First-principles data

formula & symmetry & functional & remark & energy of mixing from Ca3SnO and Sr3SnO in the Pm-3m structure [meV/atom] \\
\hline
SrCa2SnO & P4/mmm & vdW-DF2 & doubtful: the cell and its end members may not have kept one structure & 24.69 \\